In4Al5GaAs8Bi2 in C2 by PBEsol -> cell volume V 1062 Å³, number of atoms in the cell 40